Calculated properties

* hexagonal WC: r2SCAN meta-GGA highest phonon energy ħω_max 94 meV
* In1 Sb2 Te4 (#166): r2SCAN meta-GGA highest phonon energy ħω_max 20 meV